First-principles data

| compound | space group | system | functional | remark | result |
|---|---|---|---|---|---|
| Hf₃NbFe₈ | #160 | - | r2SCAN meta-GGA | - | μ_0M_s 1.01 T; spin polarization at the Fermi level 0.0 % |
| SrPbMo₂O₈ | #82 | ε_[001] = +0.8%, uniaxial | HSE06 hybrid DFT | - | cell parameter a 5.438 Å; unit cell dimension c 12.20 Å; density ρ 5.659 g/cm3; average nearest-neighbor distance 1.908 Å; shortest Pb nearest-neighbour distance 2.639 Å; longest Pb–X distance (X = first-shell neighbor) 2.652 Å |
| Mg₂GeS₄ | #62 | - | r2SCAN meta-GGA | - | phonon cutoff frequency 452 cm-1; frequency of the uppermost LO branch as q → 0 452 cm-1; average phonon frequency 236 cm-1; Debye characteristic temperature from the first moment of the phonon spectrum 453 K; max. phononic bandgap width 25 cm-1; zero-point energy 43.9 meV/atom |
| Mg14AlSb | Amm2 | - | r2SCAN meta-GGA | - | Al-3p N(EF) per eV per Al atom 0.40; Sb-5s N(EF) per eV per Sb atom 0.043; Sb-5p N(EF) per eV per Sb atom 0.20 |
| 1L-WSeTe/1L-Mo₀.₂₅W₀.₇₅S₂ | - | - | r2SCAN+rVV10 with HSE06 band edges | this method failed a lab check: barrier for holes | VBO (Mo₀.₂₅W₀.₇₅S₂ − WSeTe) -1.254 eV |
| Ba₃ScTe₅ | #193 | - | HSE06+SOC | - | intrinsic S at 300 K -1 uV/K; intrinsic S at 600 K 1 uV/K; intrinsic S at 900 K 3 uV/K |
| RhNi₄(110) surface | #87 | 4.0 Å thick layer | r2SCAN meta-GGA | - | net magnetization 0.92 μ_B/atom |
| low quartz (silica) | - | lithium-carbon pair (Liᵢ–C_O) | HSE06 hybrid DFT | the host may rearrange around C_O–Li_i(+3); C_O–Li_i(+3) may not be converged; C_O–Li_i(+1) is lower with its parts further apart | (3+/+) thermodynamic transition level above the valence band edge 1.22 eV; (3+/+) thermodynamic transition level below the conduction band edge 6.57 eV |
| CaSiN₂ (calcium silicon nitride) | #122 | - | r2SCAN+SOC | - | valence-band spin splitting 0.00 meV; SOC-induced conduction-band spin splitting 1 meV |
| V₇Ge | #200 | - | r2SCAN meta-GGA | - | bare Drude plasma energy 2.68 eV; position of the lowest plasmon resonance 21.41 eV; Q_LSP (−ε′/ε″) at 633 nm 0.10; opaque-surface solar absorptance α_sol 35 %; luminous transmittance T_lum for a 10 nm thin film 16 %; avg. Im ε_inter for λ from 800 to 2500 nm 72 |
| amorphous Ge₀.₁₉Se₀.₄₉S₀.₃₂ | - | - | r2SCAN+rVV10 | a learned potential made the glass | harmonic heat capacity at 500 K 0.385 J g⁻¹ K⁻¹; harmonic heat capacity at 600 K 0.389 J g⁻¹ K⁻¹ |
| Sr₃BiP(001) surface | #62 | top layer 2 Sr, then Sr, from the bulk band edges | HSE06 hybrid DFT | - | surface EA 1.97 eV |